Compound; Symmetry; Functional; Energy of formation [eV/atom]; expt.
SrAg4Cd2; P42/mnm; DFT (r2SCAN); -0.16; -
CoCrO2(OH)2; #26; r²SCAN+U+rVV10; -1.52; -
BaRhPdAs2; #119; DFT (PBEsol); -0.76; -
CaCu2Si2; #139; DFT (LDA); -0.47; -
RaMnBiSb; #139; DFT (r2SCAN); -0.71; -
Mg2ZrCd; #148; r²SCAN+rVV10; 0.04; -
Na5YO4; #18; DFT (r2SCAN); -1.93; -
SrSb2SeF; #12; r²SCAN+rVV10; -1.79; -
BaPb3Ti4O12; I4mm; hybrid DFT (HSE06); -2.59; -
MnO(OH); #1; r²SCAN+U; -1.65; MnO(OH) (monoclinic, P21/c): formation enthalpy -577 kJ/mol (298 K)
ScZrGe2; #59; DFT (r2SCAN); -0.88; -
Hf3Ni2Rh3B; #189; DFT (r2SCAN); -0.82; -
Zr4CdTl; I41/amd; r²SCAN+rVV10; -0.15; -
Sb2GaP2As; #119; PET-MAD-S 1.6 (machine-learned potential); 0.20; -
CrHf2CN2; P-3m1; DFT (r2SCAN); -1.27; -
Ta3NbC4; I4/mmm; DFT (PBEsol); -0.67; -
Ta3Os5; #123; DFT (PBE); -0.09; -
KCu2O3; #141; DFT (r2SCAN); -0.99; -
Cs2PdCl2F3; #123; DFT (r2SCAN); -2.03; -
Ag2Sn2Te3; R-3m; r²SCAN+rVV10; -0.17; -
ScAlF6; Fm-3m; PBE0; -3.98; -
MnFe2OsPt2; #123; DFT (PBE); -0.17; -
LiSn2As3; #36; DFT (r2SCAN); -0.26; -
Lu5IrPb2; #63; DFT (r2SCAN); -0.69; -
Ba3H2I3F; P4/nmm; r²SCAN+rVV10; -2.06; -
UNBr; #129; r²SCAN+rVV10; -1.83; -
Li2CoF5; #15; DFT (r2SCAN); -2.68; -
SnRu2Se2I4; C2/m; DFT (r2SCAN); -0.16; -
LiCuS4; #10; DFT (r2SCAN); -0.43; -
CaCuF4; #140; DFT (r2SCAN); -3.06; -
SrSO4; #121; hybrid DFT (HSE06); -2.31; SrSO4 (Pnma): formation enthalpy -345.2 kcal/mol
LiBiCdCl6; P312; r²SCAN+rVV10; -1.47; -